Calculated properties

monoclinic PdAu₆In₂ (C2/m); SevenNet-l3i5 (machine-learned potential); conventional cell volume (18 atoms): 334.6 Å³; volume per atom: 18.59 Å³
full-Heusler NbFe₂Al; PET-OMat-S (machine-learned potential); cell volume V: 207.3 Å³; number of atoms in the cell: 16; volume per atom: 12.96 Å³
cubic bismuth monotelluride (BiTe) (Fm3̄m); PET-OMAD-S (machine-learned potential); unit cell volume: 260.6 Å³; number of atoms in the cell: 8
pyrite-type lead dioxide; WC; volume of the unit cell: 159.7 Å³; number of formula units Z: 4
trigonal SnGe₄Si (P3m1); DFT (PBE); cell volume V: 155.1 Å³; number of formula units Z: 1
tetragonal Ta₄Au (I4/m); DFT (PBEsol); volume of the unit cell (10 atoms): 175.2 Å³; volume per atom: 17.52 Å³
hexagonal V₃AlC₂ (P6₃/mmc); DFT (PBEsol); unit-cell volume (Z = 2): 128.2 Å³
cubic UTc₂Al (Fm3̄m); DFT (PBE); volume of the unit cell (16 atoms): 269.8 Å³; volume per atom: 16.86 Å³
Pb3MgSe2Te2 (R3m); GFN1-xTB (tight binding); unit cell volume (hexagonal axes): 628.7 Å³; number of atoms in the cell: 24
SrRhAs (I41md); r2SCAN meta-GGA; unit cell volume (12 atoms): 272.0 Å³
monoclinic barium peroxide (BaO₂) (C2/m); r2SCAN meta-GGA; unit cell volume: 99.57 Å³; number of atoms in the cell: 6
K2BiScTe4 (P2/m); r2SCAN+rVV10; cell volume V (Z = 1): 274.2 Å³
orthorhombic V₂FePt₃ (Cmmm); PET-OMat-S (machine-learned potential) (remark: not the ground state); unit-cell volume: 167.9 Å³; number of atoms in the cell: 12; volume per atom: 13.99 Å³
NiCuAuSe (Immm); r2SCAN+rVV10; unit-cell volume: 2434 Å³; number of formula units Z: 40
tetragonal Sr₂Zn₃As₂O₂ (I4/mmm); PET-OMat-S (machine-learned potential); volume of the conventional unit cell (18 atoms): 326.3 Å³
Ag2Zn2AlInSe6 (P1); r2SCAN meta-GGA; unit cell volume (12 atoms): 300.8 Å³; volume per atom: 25.07 Å³